Calculated properties

Crystal & Space group & System & Theory & Magnetic moment [μB/atom] \\
\hline
La9Co2Bi9 & I4/mmm & - & PBEsol & 0.1 \\
intermetallic Co2Pt2PdNi & P4mm, no. 99 & - & PBEsol & 0.9 \\
intermetallic La4Mg5Co2 & P2/m, no. 10 & - & r2SCAN & 0.0 \\
Y2Fe3Al & R-3m & - & r2SCAN & 0.0 \\
intermetallic Co2PdNi2 & - & film with its surfaces parallel to the (10-11) planes, around 9 Å in thickness, indices relative to the ordered structure's axes, outermost Pd exchanged for Ru & r2SCAN & 1.2 \\
MnGe5Cl12 & C2/m & - & r2SCAN+U+rVV10 & 0.3 \\
chromium titanium selenide Cr2TiSe6 & C2/m, no. 12 & - & r2SCAN+rVV10 & 0.5 \\
silver iron aluminum oxide Ag2FeAlO4 & P-3m1, no. 164 & - & r2SCAN+U & 0.0 \\